Computed values

| crystal | space group | system | functional | remark | result | expt. |
|---|---|---|---|---|---|---|
| RuAs3O9 | P-1 | - | r2SCAN | - | occupation n_4d per Ru atom 6.1; band center ε_4d − E_VBM of occupied Ru states -2.39 eV; occupation n_4s per As atom 0.6; band center ε_4s − E_VBM of occupied As states -11.31 eV; occupation n_4p per As atom 1.1; band center ε_4p − E_VBM of occupied As states -7.35 eV | - |
| cubic ThRh3 | Pm-3m | - | r2SCAN | - | lattice parameter a 4.105 Å | a = 4.11 Å (AuCu3 type, polycrystal, 298 K, about 2% off stoichiometry, Rh-poor, X-ray powder diffraction) |
| GdTa3O9 | C2/m | - | r2SCAN | - | m*_DOS (electrons) 1.1 m_0; effective density of states at the conduction band edge at room temperature 3.1e+19 cm^-3; energy difference from the first conduction band to the next with the same spin 0.38 eV; hole effective mass m_h* 1.7 m_0; DOS effective mass m*_DOS (holes) 2.6 m_0; 300 K effective density of valence-band states N_V 1e+20 cm^-3 | - |
| Ca3InO | Pm-3m | - | r2SCAN | - | reflectivity at 450 nm 40 %; reflectivity at 550 nm 26 %; reflectivity at 633 nm 25 %; reflectivity at 650 nm 25 % | - |
| orthorhombic Pd2Te | Pnma | - | r2SCAN, from the optical spectrum | - | Drude plasma energy ħω_p 3.85 eV | - |
| triclinic OsSi4As4 | P1 | 189Os nuclear gamma resonance (NGR) spectrum | r2SCAN | - | Os Mössbauer isomer shift with respect to the ¹⁸⁹Ir source 0.31 mm/s | - |
| orthorhombic YCoNi | Imma | - | r2SCAN | - | largest spin magnetic moment in an atom-centered sphere 1.56 μB | - |
| CaSnO3/LaAl0.5In0.5O3 on SrTiO3(001) | - | - | a dielectric-dependent hybrid + SOC | - | ΔE_v (CaSnO3 relative to LaAl0.5In0.5O3) -0.608 eV; computed bandgap of CaSnO3 5.189 eV; computed bandgap of LaAl0.5In0.5O3 6.431 eV | - |
| orthorhombic BaYGa3O7 | Cmm2 | - | r2SCAN | - | minimum gallium–oxygen bond distance d_min 1.79 Å; minimum yttrium–oxygen bond distance d_min 2.22 Å; minimum barium–oxygen bond distance d_min 2.65 Å | - |
| I-4 Ni3P(110) on P42/mnm TiO2(100) | - | - | r2SCAN+rVV10 | this method failed a lab check: work of separation | work per unit area to separate the interface into two free surfaces 0.746 J/m2 | - |
| rhombohedral Ni3Pb2S2 | R-3m | - | r2SCAN | - | mean Bader atomic volume of nickel 12.3 Å³; mean Bader atomic volume of lead 22.9 Å³; mean Bader atomic volume of sulfur 20.8 Å³ | - |
| Ca3Ge2P4 | P21/c | P vacancy, site 4e at 0.0 0.56 0.75 | r2SCAN with HSE06 band edges | further charges may be stable | (+1/0) CTL above the VBM 1.34 eV; (+1/0) CTL below the CBM 0.04 eV | - |
| tetragonal USnTe | P4/nmm | - | r2SCAN+rVV10 | - | interband ε_2 at 0.5 eV 48; interband ε_2 at 0.75 eV 56; interband ε_2 at 1 eV 23; interband ε_2 at 1.25 eV 18; interband ε_2 at 1.5 eV 14; interband ε_2 at 2 eV 9.4 | - |
| trigonal Ca2Zn6Al | P-3m1 | - | r2SCAN | - | bulk elastic modulus 62 GPa | - |
| orthorhombic La2Cu3In | Fmmm | - | r2SCAN | - | occupation n_5d per La atom 2.2; DOS-weighted average of E − E_F over occupied La 5d states -2.06 eV; occupation n_4f per La atom 0.2; DOS-weighted average of E − E_F over occupied La 4f states -1.51 eV; occupation n_3d per Cu atom 9.7; DOS-weighted average of E − E_F over occupied Cu 3d states -3.02 eV | - |
| Cd2Se3S | Pc | - | phonons at Γ and the response to a field (r2SCAN+rVV10) | - | low-frequency dielectric constant used as input to AMSET 15.0; effective POP energy 19 meV | - |